DFT results

NaBa₃N (P6₃/mmc) by r²SCAN -> cell volume V (10 atoms) 437.8 Å³
Cs2TiO3 (Cmcm) by r²SCAN -> cell volume V 561.8 Å³, number of formula units Z 4